r²SCAN+U predicts that K2NiF5 in Pbam has a volume of the conventional unit cell (Z = 2) of 233.9 Å³.
r2SCAN predicts that Mg6Se5O in P31m has a volume of the unit cell (Z = 1) of 276.0 Å³ and a volume per atom of 23.00 Å³.
vdW-DF2 gives La6IrTe2 in P-62m a unit cell volume of 309.4 Å³ and a number of formula units Z of 1.
PBEsol gives Ca2Zn4S5Te in P3 a volume of the conventional unit cell (12 atoms) of 285.8 Å³ and a volume per atom of 23.82 Å³.
HSE06 gives CdHfF6 in Fm-3m a cell volume of 604.2 Å³, a number of formula units Z of 4 and a volume per atom of 18.88 Å³.
PBEsol predicts that GeSe2 in P41212 has a unit cell volume of 315.0 Å³ and a number of formula units Z of 4.
PBEsol predicts that Fe4CoNi3B4 in Amm2 has a unit cell volume of 205.5 Å³ and a number of formula units Z of 2.
PBE predicts that simple cubic Bi in Pm-3m has a volume of the unit cell of 35.13 Å³ and a number of atoms in the cell of 1.
optB88-vdW predicts that CdI2-type HfS2 has a cell volume (3 atoms) of 65.52 Å³ and a volume per atom of 21.84 Å³.
PBE+U gives RbNi2O3 in P-1 a unit cell volume of 200.5 Å³ and a number of atoms in the cell of 12.
BKS (force field) predicts that SiO2 in R32 has a cell volume (hexagonal axes) of 432.2 Å³ and a number of formula units Z of 9.
SevenNet-0 (machine-learned potential) predicts that K4TeO5 in P-1 has a volume of the unit cell (Z = 2) of 354.3 Å³ and a volume per atom of 17.71 Å³.
r²SCAN+U gives Ba2NiMoO6 in P-3m1 a cell volume of 144.1 Å³ and a number of formula units Z of 1.
MS1 gives HgRh2NiC in P4/mmm a unit cell volume of 64.45 Å³, a number of atoms in the cell of 5 and a volume per atom of 12.89 Å³.
r²SCAN+rVV10 gives LiTl2Cl3 in Pnma a cell volume V of 643.0 Å³ and a number of atoms in the cell of 24.
PBE gives Nd2Co5Zn2 in R-3m a unit cell volume (hexagonal axes, Z = 6) of 848.9 Å³.